Calculated properties

* trigonal Ag2 Cs3 F9 Y1 in #164: DFT-r2SCAN plasma frequency 0.52 eV, rms Fermi velocity 0.94 ×10⁵ m/s, resistivity times mean free path 206 ×10⁻¹⁶ Ω m², lowest plasma frequency 0.30 eV, highest plasma frequency 0.59 eV, resistivity times mean free path along best axis 168 ×10⁻¹⁶ Ω m²
* ScSbSe3 in P21/m, Se vacancy, site 2e at 0.4 0.25 0.16: DD-RSH-CAM (remark: further charges may be stable) transition level above valence band (+2/0) 0.31 eV, transition level below conduction band (+2/0) 0.93 eV
* TiN(100) deposited on Zn₃P₂(001): r²SCAN+rVV10 with HSE06 band edges (remark: this method failed a lab check: a barrier's change between two metals on one substrate) electron barrier 1.04 eV, hole barrier 0.126 eV
* orthorhombic Ge1 Lu1 Ru1 in #62: DFT-r2SCAN colour CIELAB (L*) 75, colour CIELAB (a*) -1, colour CIELAB (b*) 2, colour CIELAB (C*) 3
* orthorhombic Cl4 Co1 Na2 in #62: r²SCAN+U bulk over shear modulus 2.30, longitudinal sound speed 3.62 km/s, transverse sound speed 1.90 km/s, mean sound speed 2.12 km/s, Debye temperature 216 K, minimum lattice thermal conductivity 0.48 W/(m K)
* HgGa2Se2Te2 in C2: GW (G₀W₀@HSE06) computed smallest direct gap 1.781 eV
* rhombohedral As2 Ga4 In1 P3 in #160: DFT-r2SCAN lowest optical phonon at the zone centre (negative if imaginary) 45.91 cm⁻¹
* orthorhombic Cu1 P2 Y1 in #42: DFT-r2SCAN nearest neighbours (P–P) 2.25 Å, nearest neighbours (Cu–P) 2.39 Å, nearest neighbours (Y–P) 2.85 Å
* monoclinic Ba8 In8 O19 in #8: DFT-r2SCAN elastic constant (C44) 42.4 GPa, elastic constant (C55) 51.6 GPa, elastic constant (C66) 46.1 GPa, elastic constant (C15) 3.3 GPa, elastic constant (C25) -8.0 GPa, elastic constant (C35) 2.5 GPa
* orthorhombic Au1 Cu1 Pd1 Zr1 in #47: DFT-PBEsol lowest optical phonon at the zone centre (negative if imaginary) 53.92 cm⁻¹
* tetragonal Pt8 Rh1 in #139: DFT-r2SCAN site moments (Rh) 1.25 μB
* orthorhombic Fr1 O6 Sb1 Te1 in #74: r²SCAN shifted to the HSE06 gap refractive index at 589 nm (along a) 1.94, refractive index at 589 nm (along b) 1.93, refractive index at 589 nm (along c) 1.93
* hexagonal CsNiF₃ in #194, 300 K: r²SCAN+U lattice thermal conductivity (a) 0.91 W/(m K), lattice thermal conductivity (b) 0.91 W/(m K), lattice thermal conductivity (c) 11 W/(m K)
* tetragonal Hf2 Ni1 Pd3 in #99: DFT-r2SCAN states at the Fermi level per eV per atom of its element (Hf 5d) 0.90, states at the Fermi level per eV per atom of its element (Ni 3d) 0.49, states at the Fermi level per eV per atom of its element (Pd 4d) 0.17
* CsSb(SO4)2 in P212121: DFT-r2SCAN field gradient Vzz (Cs) 2.32 ×10²¹ V/m², field gradient's asymmetry (Cs) 0.78, quadrupole coupling size (Cs) 0.192 MHz, highest NQR line (Cs) 0.038 MHz, field gradient Vzz (Sb) -24.4 ×10²¹ V/m², field gradient's asymmetry (Sb) 0.11
* orthorhombic O3 Pd1 Ra2 in #71: DFT-PBEsol volume 18.3 Å³/atom